First-principles data

Fe4Ir in I4/m, No. 87 / GAM / net magnetic moment 12.34 μB/formula unit
MgMoO4 in C2/m / DFT-PBE / net magnetic moment 0.00 μB/formula unit
FeCr2Te4 in C2/m / rMS-RPBEl / net magnetic moment 8.31 μB/formula unit
cubic perovskite CsPbBr3 / r2SCAN+rVV10 / net magnetic moment 0.00 μB/formula unit
Cu2NS4 in Pca2_1, No. 29 / r2SCAN+rVV10 / net magnetic moment 0.00 μB/formula unit
Ba6HfTi5O18 in Amm2, No. 38 / r2SCAN+rVV10 / net magnetic moment 0.00 μB/formula unit
Cd2InFeO5 in P63/mmc / PBE+U (remark: another spin order may be lower) / net magnetic moment 5.00 μB/formula unit
Bi2Sn2O7 in P4_12_12, No. 92 / DFT (r2SCAN) / net magnetic moment 0.00 μB/formula unit